Simulation summary

With GGA-PBEsol, we obtain for KAt (P63/mmc) a cell volume (Z = 2) of 232.8 Å³ and a volume per atom of 58.20 Å³.

With HSE06+D3, we obtain for ZrSnSSe3 (P21/m) a cell volume of 307.9 Å³ and a number of formula units Z of 2.

Calculations on Mo2ZrHfSi2 (I4mm) with GGA-PBEsol yield a cell volume of 199.5 Å³ and a number of atoms in the cell of 12.

With r²SCAN+U+rVV10, we obtain for VMnCsBr6 (P3m1) a cell volume (9 atoms) of 308.9 Å³.

Calculations on HgCdTe2 (P3m1) with r²SCAN yield a cell volume of 141.6 Å³ and a number of formula units Z of 1.

With SCAN, we obtain for AlCuNiHf (F-43m) a cell volume of 221.7 Å³ and a number of atoms in the cell of 16.

Calculations on Ga2Al5As4Sb3 (R3m) with N12 yield a cell volume (hexagonal axes, Z = 3) of 1048 Å³ and a volume per atom of 24.95 Å³.

With r²SCAN, we obtain for Ba2GdAlO5 (P21/m) a cell volume of 293.4 Å³ and a number of atoms in the cell of 18.

With r²SCAN+U, we obtain for VSn3Sr4O12 (P21) a cell volume (40 atoms) of 516.0 Å³.

Calculations on Zr8SiGe3 (P422) with GGA-PBEsol yield a cell volume (12 atoms) of 231.5 Å³.

With GGA-PBE, we obtain for low-cristobalite AlPO4 (C2221) a cell volume of 376.6 Å³ and a number of formula units Z of 4.

With r²SCAN, we obtain for CoMnC2O6 (P21/c) a cell volume of 194.8 Å³ and a number of formula units Z of 2.

With SG4, we obtain for RbN3 (R-3m) a cell volume (hexagonal axes, 12 atoms) of 286.9 Å³.

Calculations on Cr2Cu2O7 (C2/c) with r²SCAN+U yield a cell volume of 568.9 Å³ and a number of atoms in the cell of 44.

With GGA-PBEsol, we obtain for TaBiBa2O6 (C2/m) a cell volume (Z = 2) of 310.8 Å³.

With r²SCAN+SOC, we obtain for HgRb4P2 (R-3m) a cell volume (hexagonal axes, 21 atoms) of 841.2 Å³.